| crystal | space group | method | result |
|---|---|---|---|
| Cr2CaO4 | Pmmn | r²SCAN+U | stabilisation energy of spiral magnetic order with respect to the lowest-energy collinear order 0.0 meV per magnetic atom; magnitude of the spin-spiral wave vector q 0 ° per nm; deviation from collinearity of the nearest mutually rotated spins in the spin spiral 0.00 deg; fractional lowering of the spin-twist energy by competing exchange 15 % |
| ScCu3O6 | Cmmm | r²SCAN+U | stabilisation energy of spiral magnetic order with respect to the lowest-energy collinear order 0.0 meV per magnetic atom; fractional lowering of the spin-twist energy by competing exchange 85 %; deviation from collinearity of the nearest mutually rotated spins in the spin spiral 0.00 deg; magnitude of the spin-spiral wave vector q 0 ° per nm |